First-principles data

## arsenic trisulfide (space group Pmn2_1)
HSE06+D3(BJ) results
calculated band gap: 2.80 eV
measured: As2S3 (amorphous): optical gap = 2.32 eV (Tauc plot)